Simulation summary

Q: What does SCAN give for Al5N4Sb [I-4m2]?
A: The cell volume V is 269.1 Å³ and the number of atoms in the cell is 20.

Task: estimate the r²SCAN result for In2B3Sb5 [R3m].
Answer: volume of the conventional unit cell (hexagonal axes) 730.9 Å³, number of atoms in the cell 30 and volume per atom 24.36 Å³